{"formula": "L12 Ni3Pd", "xc": "r²SCAN", "nickel 3d occupation number per atom": 8.8, "occupied Ni 3d band centre relative to EF [eV]": -2.19, "palladium 4d occupation number per atom": 9.3, "occupied Pd 4d band centre relative to EF [eV]": -3.78}
{"formula": "C3H6N4O3", "sg": "C2/c", "xc": "r2SCAN + spin-orbit coupling", "spin-splitting energy ΔE (VB) [meV]": 0.00, "linear-in-k valence-band spin-splitting parameter [eV Å]": 0.00, "CB spin splitting [meV]": 0.00, "spin-splitting coefficient α for conduction electrons [eV Å]": 0.00}
{"formula": "monoclinic TiVSb4", "sg": "P2/m, no. 10", "case": "(10-1) facet", "xc": "r²SCAN", "specific surface energy [J m⁻²]": 0.82}
{"formula": "BeCu2PbSe4", "sg": "Ama2", "case": "+4.5% shear strain between [010] and [001]", "xc": "BEEF-vdW", "DOS within ~0.4 eV of EF [states/eV per atom]": 0.428}
{"formula": "SrTiO3", "sg": "I4/mcm", "case": "As migration by the interstitial mechanism, tetragonal, charge +5", "xc": "HSE", "3D migration barrier [eV]": 1.89}
{"formula": "tetragonal Li2Ti2Ir2GaSi", "sg": "P-4m2, no. 115", "xc": "r²SCAN", "computed band gap [eV]": 0.00}
{"formula": "Fe3AlC", "sg": "R-3m", "xc": "r²SCAN", "remark": "The state that began with all its spins parallel lies 82 meV per spin above this order in r2SCAN, which is far less than in the model. So its spins don't follow the model, and none of these values can be relied on", "AFM–PM transition temperature TN [K]": 1020, "mean-field critical temperature [K]": 1460, "magnon bandwidth [meV]": 538, "maximum magnon propagation speed [km s⁻¹]": 64, "slowest magnon speed [km s⁻¹]": 42}
{"formula": "Cu3Ni(OH)6Cl2", "sg": "R-3m", "xc": "r2SCAN+U", "electron effective mass m* [m_0]": 21.00}
{"formula": "orthorhombic Sr2PdAuIn4", "sg": "Amm2, no. 38", "xc": "r²SCAN", "electronic DOS at the Fermi energy [per eV per atom]": 0.38}
{"formula": "monoclinic Ba6Te5Se", "sg": "C2/m, no. 12", "xc": "r2SCAN+rVV10 and r2SCAN", "frequency of the most intense IR-active phonon [cm⁻¹]": 102, "IR intensity of the most intense mode [km/mol]": 328, "IR intensity summed over all modes [km/mol]": 1795, "maximum polar LO phonon wavenumber [cm⁻¹]": 147}
{"formula": "orthorhombic SbO(AsO4)", "sg": "P212121, no. 19", "case": "conduction-band electrons", "xc": "HSE06 + spin-orbit coupling", "Seebeck coefficient α for a doping density of 1e+18/cm³ at 600 K [uV/K]": -470, "Seebeck coefficient α for a doping density of 1e+19/cm³ at 600 K [uV/K]": -275, "Seebeck coefficient α for a doping density of 1e+20/cm³ at 600 K [uV/K]": -107}
{"formula": "TiS2", "sg": "Pbca", "xc": "GFN1-xTB (tight binding)", "remark": "without LO-TO splitting", "highest phonon wavenumber at q = 0 (without LO–TO splitting) [cm⁻¹]": 365}